Simulation summary

HSE06 predicts that KGeO6I (space group P312) (uniaxially strained by +2.4% along [1-100], zero transverse strain) has a calculated smallest direct gap of 4.610 eV, an energy relative to the unstrained structure of 5.374 meV/atom and a uniaxial stress (tension positive) of 4.798 GPa.

r2SCAN predicts that Co14RhIr (space group P4/mmm) has a cell volume per atom of 11.4 Å3/atom.

r2SCAN predicts that SrPb5S6 (space group C2/m) has a minimum optical phonon frequency ω_min at the Γ point (imaginary modes negative) of 43.90 cm⁻¹.

r2SCAN+rVV10 predicts that BaPdScSe3 (space group Pnma) has a modulus of rigidity of 26.5 GPa, a modulus of elasticity in tension of 67.9 GPa, a Poisson's coefficient ν of 0.28, a crystallographic density D_x of 5.86 g/cc, a bulk modulus (K) of 52.0 GPa and a universal anisotropy factor A_U of 0.34.

r2SCAN predicts that Be2(BO3)(OH)·H2O (space group P1) has a refractive index with the optical electric field at polar angle 4° from the z-axis and azimuthal angle −84° from the x-axis of 1.486, a refractive index with the optical electric field at polar angle 86° from the z-axis and azimuthal angle 89° from the x-axis of 1.573 and a refractive index for polarisation parallel to the a-axis of 1.604. When Be2(BO3)(OH)(H2O) (berborite) is measured, the refractive index is 1.58 (at 589 nm, in the basal plane).

r2SCAN+rVV10 predicts that SrO (strontia) (space group P63/mmc) has a magnetization M of 0.00 μB/atom.

r2SCAN+rVV10 gives C12H12I3N2Sb (space group P-1) a distance to the convex hull of 182 meV/atom, a cohesive energy per atom of 4.65 eV/atom, a crystallographic density D_x of 2.68 g/cc and a formation enthalpy with spin-orbit coupling of -0.074 eV/atom.

r2SCAN predicts that LuYO2(O2) (space group Cm) (evaluated at temperature T = 300 K) has a frequency below which phonons contribute 50% of κ_L in 100 nm grains of 101 cm⁻¹ and a frequency below which phonons contribute 90% of κ_L in 100 nm grains of 229 cm⁻¹.

r2SCAN predicts that Sr2RhO4 (distrontium rhodate) (space group I41/acd) has a Sr 4d projected DOS at the Fermi level (states/eV per Sr atom) of 0.040, a Rh 4d projected DOS at the Fermi level (states/eV per Rh atom) of 1.47 and an O 2p projected DOS at the Fermi level (states/eV per O atom) of 0.24.

MACE-MPA-0 (machine-learned potential) gives Mg3Rh4Ga (space group P4/mmm) an elastic constant C44 of 75.98 GPa, a Voigt-Reuss-Hill Poisson ratio ν_VRH of 0.270, an isotropic aggregate V_P of 5.227 km/s, a S-wave velocity of the polycrystalline material of 2.934 km/s and a Θ_D (elastic) of 394.8 K.

HSE06 predicts that p-type carriers in SmAuSn (space group P63mc) has a maximum PF/τ at 300 K of 0.69 ×10¹⁰ W/(m K² s), a maximum PF/τ at 600 K of 1.6 ×10¹⁰ W/(m K² s) and a maximum PF/τ at 900 K of 4.2 ×10¹⁰ W/(m K² s).

r2SCAN gives InGaAlN3 (space group Cm) a crystallographic density D_x of 5.719 g/cc, a mean NN distance of 1.941 Å, a unit-cell edge length a of 10.84 Å, a b of 3.246 Å, a unit cell dimension c of 4.626 Å and a β (conventional cell) of 115.3 degrees.

r2SCAN predicts that TbFeC2 (space group Amm2) has an avg. Bader charge (Tb) of 1.75 e, an avg. Bader charge (Fe) of 0.42 e and an avg. Bader charge (C) of -1.09 e.

r2SCAN predicts that Rb2KInF6 (space group Fm-3m) has an occupation n_4p per Rb atom of 6.0, an occupied Rb 4p band center relative to the valence band maximum of -7.31 eV, an occupation n_3p per K atom of 6.0, an occupied K 3p band center relative to the valence band maximum of -8.77 eV, an occupation n_5s per In atom of 0.4 and an occupied In 5s band center relative to the valence band maximum of -3.39 eV.

r2SCAN predicts that Cu2HgO4 (space group I41/a) (evaluated at temperature T = 300 K) has a κ_ph ∥ a of 4.8 W/m-K, a lattice thermal conductivity along [010] of 4.8 W/m-K and a c-axis phonon thermal conductivity k_ph of 6.6 W/m-K.

r2SCAN+rVV10 with HSE06 band edges gives S vacancy in orpiment (As2S3) (space group P21/c) (site 4e at 0.39 0.62 0.9, in the growth that favours it most) (remark: further charges may be stable) a formation energy with the Fermi level at midgap of 0.72 eV.

r2SCAN+U gives Ni7UO2(BO4)2(BO3)2 (space group Pnnm) an electron effective mass along a of 13 m₀.

r2SCAN gives La2Ni3MnGe4 (space group P-4m2) a unit-cell edge length a of 4.192 Å, a unit cell dimension c of 10.07 Å, a crystallographic density D_x of 7.502 g/cc and a mean NN distance of 2.598 Å.

HSE06 gives PdGaSn (space group F-43m) (same cell size and shape as PdAlSn) a minimum optical phonon frequency ω_min at the Γ point (imaginary modes negative) of 137.5 cm⁻¹.

r2SCAN predicts that La8CoPt2 (space group C2/m) has a magnetic polarization J of 0.024 T and a P(E_F) of 15 %.

WC gives Sc2S2Se (space group Immm) (+3% [001]/[100] shear strain) a conduction-band effective mass of 0.46 m₀.

r2SCAN predicts that amorphous Fe67B16Si12Ta5 (remark: a learned potential made the glass) has a harmonic heat capacity at 500 K of 0.453 J/(g K) and a harmonic heat capacity at 600 K of 0.461 J/(g K).

r2SCAN predicts that Sc6Bi5Te (space group C2/m) has a modulus of rigidity of 38 GPa and a modulus of elasticity in tension of 95 GPa.

r2SCAN+rVV10 gives CsRhP2S7 (space group C2) a distance to the convex hull of 7 meV/atom, a cohesive energy per atom of 3.83 eV/atom and a crystallographic density D_x of 3.17 g/cc.